When MgSiP2 [Pna21, #33] is calculated with DFT-r2SCAN, the energy of the nonpolar reference structure relative to the polar phase is 234 meV atom⁻¹.

We ran r2SCAN+rVV10 shifted to the HSE06 gap on Cs2Po [Fm-3m, #225] and found that its static index of refraction (electronic only) is 1.97, its clamped-ion dielectric permittivity ε(∞) is 3.89, its refractive index at 589 nm is 2.15, its direct-transition absorption onset at α = 1 × 10⁴ cm⁻¹ is 2.61 eV, its calculated optical absorption onset relative to Eg is 0.44 eV and its direct-transition absorption onset at α = 10 × 10⁴ cm⁻¹ is 3.16 eV.